Calculated properties

Ag3CoF6 [P21/c] was studied in r2SCANh, where its Eg (r2SCANh) equals 1.84 eV and its minimum direct gap minus fundamental gap from r2SCANh equals 0.02 eV.